DFT results

Sc3Se2S [Immm] by MACE-MPA-0 (machine-learned potential) -> unit cell volume (12 atoms) 235.4 Å³, volume per atom 19.62 Å³
C14 ScFe2 [P63/mmc] by revTPSS -> unit cell volume 162.1 Å³, number of formula units Z 4
rhombohedral Pb2SeTe [R-3m] by DFT-PBEsol -> unit cell volume (hexagonal axes) 369.9 Å³, number of formula units Z 3, volume per atom 30.83 Å³
tetragonal SrNaN [I4mm] by DFT (r2SCAN) -> unit cell volume 103.8 Å³, number of formula units Z 2, volume per atom 17.31 Å³
tetragonal Tl2ZnSnSe4 [I-42m] by DFT-PBEsol -> unit cell volume (16 atoms) 417.3 Å³
monoclinic Ga4AlP4N [Cm] by SevenNet-0 (machine-learned potential) -> unit cell volume 382.5 Å³, number of formula units Z 2
orthorhombic NaCr3Se5 [Cmcm] by DFT (r2SCAN) -> unit cell volume (36 atoms) 731.2 Å³, volume per atom 20.31 Å³
VAs [P63/mmc] by DFT (r2SCAN) -> unit cell volume (4 atoms) 60.37 Å³
tetragonal Hf2InAl [I-4m2] by DFT-PBEsol -> unit cell volume 159.6 Å³, number of formula units Z 2
tetragonal AuInTe2 [I-42m] by DFT-PBEsol -> unit cell volume 530.3 Å³, number of formula units Z 4
orthorhombic TiVO4 [Pnc2] by DFT (r2SCAN) -> unit cell volume (Z = 2) 119.0 Å³, volume per atom 9.917 Å³
monoclinic SrAu2AgZn2 [C2/m] by DFT-PBEsol -> unit cell volume 240.0 Å³, number of formula units Z 2
trigonal MgZn2S3 [P3m1] by SevenNet-l3i5 (machine-learned potential) -> unit cell volume 127.0 Å³, number of atoms in the cell 6
K2PtSb2 [Cmcm] by r²SCAN+SOC -> unit cell volume (Z = 4) 656.4 Å³
rhombohedral MnW6O12 [R-3] by r²SCANh -> unit cell volume (hexagonal axes) 688.6 Å³, number of atoms in the cell 57
monoclinic HfSTe [P2/m] by r²SCAN+D3(BJ) -> unit cell volume 160.2 Å³, number of atoms in the cell 6
tetragonal K2GeBr4 [I4/mmm] by hybrid DFT (HSE06) -> unit cell volume 502.0 Å³, number of formula units Z 2
orthorhombic Sn2O3 [Cmcm] by rev-vdW-DF2 -> unit cell volume (Z = 4) 288.8 Å³, volume per atom 14.44 Å³
tetragonal YZr4Ru5 [P4/mmm] by DFT-PBEsol -> unit cell volume (10 atoms) 173.1 Å³
Na2Fe2OSe2 [I4/mmm] by DFT (r2SCAN) -> unit cell volume (Z = 2) 244.0 Å³, volume per atom 17.43 Å³
triclinic Zr6ZnO [P-1] by DFT (r2SCAN) -> unit cell volume (8 atoms) 156.5 Å³
cubic ZrO2 [Fm-3m] by PBEsol+U -> unit cell volume 130.1 Å³, number of atoms in the cell 12
orthorhombic Li2Sr2CTe [Pmn2_1] by DFT-PBEsol -> unit cell volume 261.0 Å³, number of atoms in the cell 12, volume per atom 21.75 Å³
rhombohedral YOI [R-3m] by r²SCAN+D3(BJ) -> unit cell volume (hexagonal axes, 18 atoms) 422.8 Å³